Computed values

r2SCAN+rVV10 with HSE06 band edges run on monoclinic molybdenum dioxide (10-1) on lithium sulfide (110) (remark: this method failed a lab check: a barrier's change between two metals on one substrate) finished: Ec − EF at the interface = 2.64 eV, EF − Ev at the interface = 1.68 eV
r2SCAN+rVV10 with HSE06 band edges run on P-6m2 WN(0001) on I41/amd SrCu2O2(100) (remark: this method failed a lab check: a barrier's change between two metals on one substrate) finished: Ec − EF at the interface = 1.88 eV, EF − Ev at the interface = 1.22 eV
r2SCAN with HSE06 band edges run on PdSb2 on Si(111) (remark: this method failed its lab check) finished: Ec − EF at the interface = 0.71 eV, EF − Ev at the interface = 0.41 eV
r2SCAN+rVV10 with HSE06 band edges run on Cmcm CaTi2O4(001) on P-31m BaSb2O6(11-20) (remark: this method failed a lab check: a barrier's change between two metals on one substrate) finished: Ec − EF at the interface = 0.88 eV, EF − Ev at the interface = 3.99 eV